Calculated properties

When Bi4Au3Y3 (I-43d, no. 220) (temperature: 300, bands: hse06, carriers: holes, doping: 19) is calculated with AMSET without the carriers' screening of phonons (r2SCAN's bands fitted to HSE06's, without spin-orbit coupling), the hole mobility at 300 K (AMSET) is 129 cm² V⁻¹ s⁻¹, the AMSET-calculated p-type mobility at 300 K along the axis with the second-highest mobility is 129 cm² V⁻¹ s⁻¹, the Fröhlich scattering fraction for holes in the impurity-free crystal at 300 K is 88 %, the hole POP scattering rate at 300 K (undoped crystal) is 14.8 per ps, the hole mobility at p = 10¹⁹ cm⁻³ and 300 K (AMSET) is 100 cm² V⁻¹ s⁻¹ and the electrical conductivity σ computed with AMSET for 10¹⁹ cm⁻³ hole doping at 300 K is 161 S/cm.